Simulation summary

orthorhombic ZnO (#62) by GGA-PBEsol -> unit cell volume 193.0 Å³, number of formula units Z 8
MgAs2 (I4122) by r2SCAN meta-GGA -> unit cell volume 289.6 Å³, number of formula units Z 4
monoclinic CsAlSe₃ (#9) by PET-OMAD-S (machine-learned potential) -> unit cell volume (Z = 4) 640.5 Å³, volume per atom 32.03 Å³
tetragonal TlGaF₄ (#140) by GGA-PBE -> unit cell volume (Z = 4) 378.2 Å³
monoclinic Fe₂AuF₃ (#5) by r2SCAN+U -> unit cell volume 241.7 Å³, number of formula units Z 2
tetragonal BaRu₂AsP (#107) by PET-OMAD-S (machine-learned potential) -> unit cell volume 200.1 Å³, number of atoms in the cell 10, volume per atom 20.01 Å³
tetragonal Ti₃Au₅ (#123) by SevenNet-0 (machine-learned potential) -> unit cell volume 138.6 Å³, number of formula units Z 1
rhombohedral LiCu₃S₂ (#160) by HSE06 hybrid DFT -> unit cell volume (hexagonal axes, 18 atoms) 261.0 Å³, volume per atom 14.50 Å³
cubic RbAgCu₂H₄ (#216) by r2SCAN meta-GGA -> unit cell volume 415.2 Å³, number of formula units Z 4, volume per atom 12.98 Å³
orthorhombic Hf₂TiC₃ (#71) by GGA-PBEsol -> unit cell volume 138.0 Å³, number of formula units Z 2, volume per atom 11.50 Å³
orthorhombic ScMgZn₂ (#63) by r2SCAN meta-GGA -> unit cell volume 283.8 Å³, number of atoms in the cell 16
hexagonal CrS (#194) by LAK (remark: not the ground state) -> unit cell volume (4 atoms) 69.71 Å³, volume per atom 17.43 Å³